DFT results

Q: What does HSE06 give for MoGeAs (No. 62)?
A: The unit cell volume is 189.6 Å³ and the number of formula units Z is 4.

Q: What does MACE-MPA-0+D3(BJ) (machine-learned potential) give for SrZr3O6 (R32)?
A: The unit-cell volume (hexagonal axes, Z = 3) is 398.1 Å³ and the volume per atom is 13.27 Å³.

Q: What does HSE06+D3(BJ) give for HfVSe2Te2 (P2/m)?
A: The cell volume V (6 atoms) is 141.2 Å³ and the volume per atom is 23.53 Å³.

Task: estimate the HSE06 result for cubic rubidium borohydride (No. 216).
Answer: cell volume (24 atoms) 341.3 Å³

Q: What does r2SCAN give for MnFeGa (Pnma)?
A: The volume of the unit cell is 158.4 Å³ and the number of atoms in the cell is 12.

Q: What does N12 give for GaInPSb (No. 25)?
A: The unit-cell volume is 212.8 Å³ and the number of formula units Z is 2.

Q: What does PBE give for antifluorite diberyllium boride?
A: The unit cell volume is 95.40 Å³, the number of formula units Z is 4 and the volume per atom is 7.950 Å³.

Task: estimate the LDA result for NbTa3C4 (No. 221).
Answer: unit cell volume 85.91 Å³ and number of formula units Z 1